Simulation summary

Within r2SCAN meta-GGA, orthorhombic Sr4Ca3Sn3N2 (Cmmm) is found to have a PDOS(E_F) of strontium 4d orbitals per eV per atom of Sr of 0.079, a PDOS(E_F) of calcium 3d orbitals per eV per atom of Ca of 0.028, a PDOS(E_F) of tin 5s orbitals per eV per atom of Sn of 0.034, a PDOS(E_F) of tin 5p orbitals per eV per atom of Sn of 0.21 and a PDOS(E_F) of nitrogen 2p orbitals per eV per atom of N of 0.035.

Within r2SCAN meta-GGA, hexagonal ScZrPd4Ga2 (P-6m2) is found to have a PDOS(E_F) of scandium 3d orbitals per eV per atom of Sc of 0.79, a PDOS(E_F) of zirconium 4d orbitals per eV per atom of Zr of 1.04, a PDOS(E_F) of palladium 4d orbitals per eV per atom of Pd of 0.17, a PDOS(E_F) of gallium 4s orbitals per eV per atom of Ga of 0.031 and a PDOS(E_F) of gallium 4p orbitals per eV per atom of Ga of 0.88.

AuIn2Te4 (P3m1) was studied in r2SCAN+rVV10, where its PDOS(E_F) of gold 5d orbitals per eV per atom of Au equals 0.34, its PDOS(E_F) of indium 5s orbitals per eV per atom of In equals 0.016, its PDOS(E_F) of indium 5p orbitals per eV per atom of In equals 0.026, its PDOS(E_F) of tellurium 5s orbitals per eV per atom of Te equals 0.008 and its PDOS(E_F) of tellurium 5p orbitals per eV per atom of Te equals 0.34.

Within r2SCAN meta-GGA, tetragonal WBe12 (I4/mmm) is found to have a PDOS(E_F) of tungsten 5d orbitals per eV per atom of W of 0.46.

Within r2SCAN meta-GGA, orthorhombic La2Pt3Sn5 (Cmc21) is found to have a PDOS(E_F) of lanthanum 5d orbitals per eV per atom of La of 0.27, a PDOS(E_F) of lanthanum 4f orbitals per eV per atom of La of 0.072, a PDOS(E_F) of platinum 5d orbitals per eV per atom of Pt of 0.12, a PDOS(E_F) of tin 5s orbitals per eV per atom of Sn of 0.061 and a PDOS(E_F) of tin 5p orbitals per eV per atom of Sn of 0.16.

orthorhombic Y2CoAs (Amm2) was studied in r2SCAN meta-GGA, where its PDOS(E_F) of yttrium 4d orbitals per eV per atom of Y equals 0.46, its PDOS(E_F) of cobalt 3d orbitals per eV per atom of Co equals 0.28, its PDOS(E_F) of arsenic 4s orbitals per eV per atom of As equals 0.004 and its PDOS(E_F) of arsenic 4p orbitals per eV per atom of As equals 0.058.

monoclinic Sc8CoGa2 (C2/m) was studied in r2SCAN meta-GGA, where its PDOS(E_F) of scandium 3d orbitals per eV per atom of Sc equals 0.89, its PDOS(E_F) of cobalt 3d orbitals per eV per atom of Co equals 0.29, its PDOS(E_F) of gallium 4s orbitals per eV per atom of Ga equals 0.010 and its PDOS(E_F) of gallium 4p orbitals per eV per atom of Ga equals 0.19.

Within r2SCAN meta-GGA, cubic PuIn3 (Pm-3m) is found to have a PDOS(E_F) of plutonium 6d orbitals per eV per atom of Pu of 0.45, a PDOS(E_F) of plutonium 5f orbitals per eV per atom of Pu of 1.58, a PDOS(E_F) of indium 5s orbitals per eV per atom of In of 0.029 and a PDOS(E_F) of indium 5p orbitals per eV per atom of In of 0.21.

Within r2SCAN meta-GGA, tetragonal YPd2Sn2 (I4/mmm) is found to have a PDOS(E_F) of yttrium 4d orbitals per eV per atom of Y of 0.88, a PDOS(E_F) of palladium 4d orbitals per eV per atom of Pd of 0.29, a PDOS(E_F) of tin 5s orbitals per eV per atom of Sn of 0.051 and a PDOS(E_F) of tin 5p orbitals per eV per atom of Sn of 0.37.

Within r2SCAN meta-GGA, rhombohedral Ag4BiP10 (R3m) is found to have a PDOS(E_F) of silver 4d orbitals per eV per atom of Ag of 0.024, a PDOS(E_F) of bismuth 6s orbitals per eV per atom of Bi of 0.083, a PDOS(E_F) of bismuth 6p orbitals per eV per atom of Bi of 0.72 and a PDOS(E_F) of phosphorus 3p orbitals per eV per atom of P of 0.095.

Within r2SCAN meta-GGA, tetragonal Y2MgZrN (P4/mmm) is found to have a PDOS(E_F) of yttrium 4d orbitals per eV per atom of Y of 0.75, a PDOS(E_F) of zirconium 4d orbitals per eV per atom of Zr of 1.10 and a PDOS(E_F) of nitrogen 2p orbitals per eV per atom of N of 0.046.

Within r2SCAN meta-GGA, FeB-type zirconium monogermanide is found to have a PDOS(E_F) of zirconium 4d orbitals per eV per atom of Zr of 0.28, a PDOS(E_F) of germanium 4s orbitals per eV per atom of Ge of 0.005 and a PDOS(E_F) of germanium 4p orbitals per eV per atom of Ge of 0.048.

Within r2SCAN meta-GGA, monoclinic Hf3Fe4As4 (Pm) is found to have a PDOS(E_F) of hafnium 5d orbitals per eV per atom of Hf of 0.32, a PDOS(E_F) of iron 3d orbitals per eV per atom of Fe of 0.39, a PDOS(E_F) of arsenic 4s orbitals per eV per atom of As of 0.007 and a PDOS(E_F) of arsenic 4p orbitals per eV per atom of As of 0.067.

tetragonal La5Rh2Bi (I4/mcm) was studied in r2SCAN meta-GGA, where its PDOS(E_F) of lanthanum 5d orbitals per eV per atom of La equals 0.81, its PDOS(E_F) of lanthanum 4f orbitals per eV per atom of La equals 0.079, its PDOS(E_F) of rhodium 4d orbitals per eV per atom of Rh equals 0.22, its PDOS(E_F) of bismuth 6s orbitals per eV per atom of Bi equals 0.028 and its PDOS(E_F) of bismuth 6p orbitals per eV per atom of Bi equals 0.14.

cubic TiCoRuGe (F-43m) was studied in r2SCAN meta-GGA, where its PDOS(E_F) of titanium 3d orbitals per eV per atom of Ti equals 0.40, its PDOS(E_F) of cobalt 3d orbitals per eV per atom of Co equals 0.34, its PDOS(E_F) of ruthenium 4d orbitals per eV per atom of Ru equals 0.33, its PDOS(E_F) of germanium 4s orbitals per eV per atom of Ge equals 0.015 and its PDOS(E_F) of germanium 4p orbitals per eV per atom of Ge equals 0.20.

Ba2RhIrN2 (Pmmm) was studied in r2SCAN meta-GGA, where its PDOS(E_F) of barium 5d orbitals per eV per atom of Ba equals 0.22, its PDOS(E_F) of rhodium 4d orbitals per eV per atom of Rh equals 0.54, its PDOS(E_F) of iridium 5d orbitals per eV per atom of Ir equals 0.45 and its PDOS(E_F) of nitrogen 2p orbitals per eV per atom of N equals 0.26.

monoclinic Pt3CuSi5 (C2/c) was studied in r2SCAN meta-GGA, where its PDOS(E_F) of platinum 5d orbitals per eV per atom of Pt equals 0.14, its PDOS(E_F) of copper 3d orbitals per eV per atom of Cu equals 0.14 and its PDOS(E_F) of silicon 3p orbitals per eV per atom of Si equals 0.26.

Mn2Pd3Pt (Cmmm) was studied in r2SCAN meta-GGA, where its PDOS(E_F) of manganese 3d orbitals per eV per atom of Mn equals 0.14, its PDOS(E_F) of palladium 4d orbitals per eV per atom of Pd equals 0.25 and its PDOS(E_F) of platinum 5d orbitals per eV per atom of Pt equals 0.42.

orthorhombic Ca3Pd2In2 (Pbcm) was studied in r2SCAN meta-GGA, where its PDOS(E_F) of calcium 3d orbitals per eV per atom of Ca equals 0.25, its PDOS(E_F) of palladium 4d orbitals per eV per atom of Pd equals 0.11, its PDOS(E_F) of indium 5s orbitals per eV per atom of In equals 0.020 and its PDOS(E_F) of indium 5p orbitals per eV per atom of In equals 0.79.

RhSn (P213) was studied in r2SCAN meta-GGA, where its PDOS(E_F) of rhodium 4d orbitals per eV per atom of Rh equals 0.28, its PDOS(E_F) of tin 5s orbitals per eV per atom of Sn equals 0.022 and its PDOS(E_F) of tin 5p orbitals per eV per atom of Sn equals 0.11.

monoclinic PdAu6Al2 (C2/m) was studied in r2SCAN meta-GGA, where its PDOS(E_F) of palladium 4d orbitals per eV per atom of Pd equals 0.20, its PDOS(E_F) of gold 5d orbitals per eV per atom of Au equals 0.083 and its PDOS(E_F) of aluminum 3p orbitals per eV per atom of Al equals 0.34.